Crystal & Space group & Theory & Remark & Cell parameter along the b axis [angstrom] \\
\hline
BaCaSn & P1̄, no. 2 & r2SCAN & doubtful: two programs disagree under PBEsol & 8.046 \\